Computed values

Antisite O on the S sublattice (O<sub>S</sub>) in Ruddlesden–Popper Nd<sub>2</sub>Ti<sub>2</sub>O<sub>5</sub>S<sub>2</sub> (at the defect's most favorable μ limit) was studied in r²SCAN with HSE06 band edges, where its ΔE<sub>f</sub>(q = +1) with the Fermi energy at the VBM equals 0.64 eV and its ΔE<sub>f</sub>(q = 0) with the Fermi energy at the VBM equals 0.66 eV. Within DFT-r2SCAN, Ca<sub>2</sub>GeO<sub>4</sub> (#62) (calculated at 600 K) is found to have a third-order force as a percentage of the second-order force for classical thermal displacements of 23, a percentage share of four-phonon interactions in the scattering of heat-conducting phonons of 7 and a coherence contribution to lattice thermal conductivity in percent of 15. Within DFT-HSE06, TlSeS (#5) is found to have a theoretical E<sub>gap</sub> of 1.41 eV. PaGeSe3 (Pmc21) was studied in r²SCAN+rVV10, where its distance to the convex hull equals 90 meV atom⁻¹, its crystal binding energy relative to isolated atoms equals 4.81 eV/atom, its ρ equals 6.28 g/cm³ and its formation energy per atom including spin-orbit coupling equals -1.009 eV/atom. OsHCl<sub>6</sub> (#2) was studied in r²SCAN+rVV10, where its distance to the convex hull equals 23 meV atom⁻¹, its crystal binding energy relative to isolated atoms equals 2.99 eV/atom, its ρ equals 3.77 g/cm³ and its formation energy per atom including spin-orbit coupling equals -0.643 eV/atom. C<sub>4</sub>H<sub>6</sub>ClN<sub>3</sub>O<sub>4</sub> (#14) was studied in r²SCAN+rVV10, where its C 2p PDOS per atom integrated over occupied states equals 2.6, its band center ε_2p − E<sub>VBM</sub> of occupied C states equals -5.42 eV, its H 1s PDOS per atom integrated over occupied states equals 0.6, its band center ε_1s − E<sub>VBM</sub> of occupied H states equals -6.79 eV, its O 2p PDOS per atom integrated over occupied states equals 4.7 and its band center ε_2p − E<sub>VBM</sub> of occupied O states equals -3.12 eV. Within r²SCAN + spin-orbit coupling, holes in La<sub>2</sub>Pd<sub>2</sub>O<sub>5</sub> (#84) (remark: The undoped crystal's own electrons and holes change the coefficient by 10 μV/K or more up to 10¹⁸ per cm³ at 900 K, and the second set's often at heavier doping and lower temperature too. Those values hang on the gap, and on giving electrons and holes the same relaxation time. r2SCAN usually makes a gap too narrow. HSE06 gives these bands a gap of 2.84 eV; The holes are so heavy that they may hop rather than move in bands, which the calculation assumes) is found to have a 600 K Seebeck coefficient when doped to 1e+18 carriers per cubic centimeter of 778 μV K⁻¹, a 600 K Seebeck coefficient when doped to 1e+19 carriers per cubic centimeter of 580 μV K⁻¹, a 600 K Seebeck coefficient when doped to 1e+20 carriers per cubic centimeter of 382 μV K⁻¹ and a 600 K Seebeck coefficient when doped to 1e+21 carriers per cubic centimeter of 187 μV K⁻¹. Within DFT-r2SCAN, ScPO<sub>4</sub> (#186) is found to have an effective mass of electrons in the (001) plane of 5.5 m0 and an electron m* (∥ c) of 2.9 m0. VClBr<sub>3</sub> (#31) was studied in r²SCAN+D3(BJ), where its cell parameter a equals 7.795 angstrom, its b-axis length equals 6.550 angstrom, its cell parameter along the c axis equals 6.387 angstrom, its ρ equals 3.321 g/cm³, its average distance from each atom to its closest neighbor equals 2.224 angstrom and its smallest first-neighbour distance of vanadium equals 2.138 angstrom. Within HSE06 + spin-orbit coupling, holes in Ba<sub>3</sub>SrCa<sub>2</sub>Te<sub>6</sub> (#12) is found to have a maximum S²σ/τ at 300 K of 5.3 ×10¹⁰ W/(m K² s), a maximum S²σ/τ at 600 K of 15 ×10¹⁰ W/(m K² s) and a maximum S²σ/τ at 900 K of 25 ×10¹⁰ W/(m K² s). Ti hopping between interstitial positions in InP (q=+4) was studied in CCSD(T) embedded in RPA+, where its three-dimensional diffusion barrier equals 2.33 eV. Cu2SnSTe2 (Imm2) was studied in PET-OMat-S (machine-learned potential), where its mean atomic volume equals 26.3 Å³/atom. Within DFT-PBEsol, MgHfCoGa (#216) (lattice fixed to that of MgHfRhGa) is found to have a total magnetic moment per atom of 0.11 Bohr magnetons per atom. As measured, NiSeO4 (Cmcm) has a density of 4.808 g/cm³ (NiSO4 type, 298 K, X-ray density, X-ray powder diffraction). Within DFT-r2SCAN, NiSeO4 (Cmcm) is found to have a ρ of 4.82 g/cm³, a ΔE vs. competing phases of -47 meV atom⁻¹ and a crystal binding energy relative to isolated atoms of 3.97 eV/atom. Zn3Se2Te (Imm2) was studied in DFT-HSE06, where its lowest q = 0 optical phonon frequency ν<sub>opt</sub> (minus sign if imaginary) equals 61.41 cm⁻¹. Within DFT-r2SCAN, hexagonal Laves phase MgCo<sub>2</sub> is found to have a total magnetic moment per atom of 1.07 Bohr magnetons per atom.